Calculated properties

At the DFT (PBE) level, tetragonal AlV (space group P4/mmm) shows a unit cell volume of 28.59 Å³ and a number of atoms in the cell of 2.
According to GFN1-xTB (tight binding), monoclinic InAl3NAs3 (space group Cm) has a unit cell volume (Z = 2) of 312.2 Å³.
At the PET-OMAD-S (machine-learned potential) level, cubic ZrSi (space group F-43m) shows a conventional cell volume of 215.7 Å³ and a number of formula units Z of 4.
According to LAK, tetragonal Cd4S2TeSe (space group I-4m2) has a cell volume V of 389.9 Å³, a number of formula units Z of 2 and a volume per atom of 24.37 Å³.
At the SevenNet-l3i5+D3(BJ) (machine-learned potential) level, B1 SrO shows a unit cell volume (Z = 4) of 137.4 Å³.
At the DFT (PBEsol) level, Sc4Ag2MgAl (space group R-3m) shows a unit cell volume (hexagonal axes, Z = 3) of 482.3 Å³.
According to PET-OMat-S (machine-learned potential), monoclinic Ni4SiGe3 (space group Pm) has a unit cell volume of 106.1 Å³ and a number of formula units Z of 1.
At the r2SCAN meta-GGA level, U3N2S (space group P-3m1) shows a unit cell volume of 100.6 Å³ and a number of formula units Z of 1.
At the DFT-LDA level, rhombohedral Si2I (space group R-3m) shows a cell volume (hexagonal axes, Z = 6) of 460.0 Å³.
At the PET-OMAD-S (machine-learned potential) level, GeO2 (space group C2/c) shows a unit cell volume of 381.1 Å³, a number of atoms in the cell of 24 and a volume per atom of 15.88 Å³.
At the PET-MAD-S 1.6 (machine-learned potential) level, hexagonal V3ZnN2 (space group P63/mmc) shows a volume of the unit cell (12 atoms) of 127.0 Å³.
At the PET-MAD-S 1.6 (machine-learned potential) level, tetragonal K2ZrBr5I (space group I4mm) shows a volume of the unit cell of 632.9 Å³ and a number of atoms in the cell of 18.
At the r2SCAN meta-GGA level, half-Heusler LuNiBi (space group F-43m) shows a conventional cell volume of 258.0 Å³ and a number of atoms in the cell of 12.
According to PET-OMat-S (machine-learned potential), trigonal Ni2NCl (space group P3m1) has a volume of the unit cell of 53.50 Å³ and a number of formula units Z of 1.
At the HSE06 hybrid DFT level, tetragonal MnPt4Ni4 (space group I4/mmm) (remark: doubtful) shows a volume of the conventional unit cell (Z = 2) of 248.4 Å³.
At the r²SCANh level, Mg3Al2N4 (space group C2/c) shows a cell volume V (Z = 4) of 385.2 Å³.
At the r²SCAN+rVV10 level, trigonal SnTaMoS6 (space group P3m1) shows a cell volume (Z = 1) of 180.8 Å³.
At the r²SCAN+rVV10 level, hexagonal Ti5CuSn3 (space group P63/mcm) shows a unit-cell volume (Z = 2) of 317.9 Å³.
At the DFT (PBE) level, GeSi5 (space group P3m1) shows a volume of the unit cell (Z = 1) of 125.5 Å³.
At the DFT (PBE) level, TaNbW2 (space group P2/m) shows a unit cell volume (4 atoms) of 67.90 Å³.
At the SevenNet-l3i5 (machine-learned potential) level, monoclinic La4Pt2Pd2As3P (space group C2) shows a cell volume of 1076 Å³ and a number of formula units Z of 4.
According to SevenNet-l3i5 (machine-learned potential), BaTaAsO2 (space group P4/mmm) has a unit cell volume of 89.71 Å³, a number of formula units Z of 1 and a volume per atom of 17.94 Å³.
At the r²SCAN+rVV10 level, trigonal Rb2In4Se7 (space group P31c) shows a unit cell volume of 876.2 Å³, a number of formula units Z of 2 and a volume per atom of 33.70 Å³.
At the DFT (PBE) level, La2YCr2Pb7 (space group Cmmm) shows a conventional cell volume of 691.0 Å³ and a number of atoms in the cell of 24.
According to DFT (PBEsol), hexagonal SbCl3 (space group P63) has a unit cell volume of 236.6 Å³ and a number of atoms in the cell of 8.
At the r2SCAN meta-GGA level, CuMg2Se3 (space group P63/mcm) shows a volume of the conventional unit cell of 254.5 Å³ and a number of atoms in the cell of 12.
According to PET-OMat-S (machine-learned potential), orthorhombic PbSn3Te4 (space group Cmmm) has a volume of the unit cell of 536.9 Å³ and a number of atoms in the cell of 16.
At the r2SCAN meta-GGA level, MgCo2Ga (space group Fm-3m) shows a unit cell volume of 205.8 Å³, a number of atoms in the cell of 16 and a volume per atom of 12.86 Å³.
According to SOGGA, ScHfAg4 (space group P4/mmm) has a unit cell volume (6 atoms) of 106.5 Å³ and a volume per atom of 17.75 Å³.
According to r2SCAN meta-GGA, cubic Ca6Sn2NF (space group Fm-3m) has a unit cell volume (Z = 4) of 935.6 Å³.
At the HSE06+D3(BJ) level, monoclinic AlGaS2I2 (space group Pc) shows a unit cell volume of 336.7 Å³ and a number of formula units Z of 2.
At the r2SCAN meta-GGA level, tetragonal Ta6GeBi (space group P4/mmm) shows a unit cell volume of 147.0 Å³ and a number of formula units Z of 1.